Simulation summary

Ca3Ge3Pd (space group Cmcm, no. 63) / r²SCAN+rVV10 / unit-cell volume (28 atoms) 621.0 Å³
Cs4S5Te (space group Pmc2_1, no. 26) / r²SCAN+rVV10 / unit-cell volume (20 atoms) 688.0 Å³